Simulation summary

HfZrCO (P4/mmm, #123), using the HfZrCN cell parameters by DFT-LDA → average DOS within approximately ±0.2 eV of the Fermi level 0.343 states/eV per atom, mean Fermi speed 7.769 10⁵ m/s
Mg6Sb2N (Fm-3m) by LAK → average DOS within approximately ±0.4 eV of the Fermi level 0.416 states/eV per atom
Ti4Pd3Al2 (C2/m, #12) by DFT (r2SCAN) → largest local spin moment inside an integration sphere 0.71 Bohr magnetons
Mg2(BO3)F (Pnma) by DFT (r2SCAN) → bulk modulus K 132 GPa
LiPrSn2 (Cmcm, #63) by DFT (r2SCAN) → absorptive part of the interband relative permittivity at 3 eV 17, absorptive part of the interband relative permittivity at 5 eV 8.1
YZrO3 (C2, #5), Pd_i defect by the study of a defect (r²SCAN, against HSE06's band edges) → ΔEf of the defect at midgap under optimal growth conditions for its formation 2.29 eV, energy to form the interstitial from its elemental reservoir at a mid-gap Fermi level 1.08 eV
beta-silicon nitride, Si_N–Si_N complex by DFT (r2SCAN) → metastable (+2/+1) CTL above the VBM 0.71 eV, metastable (+1/0) CTL above the VBM 0.34 eV, metastable acceptor ionization energy (0/−1) 4.69 eV, metastable (−1/−2) CTL above the VBM 3.94 eV
Mg3CuGa12 (P4/mmm, #123) by DFT (r2SCAN) → electronic DOS at the Fermi energy 0.35 per eV per atom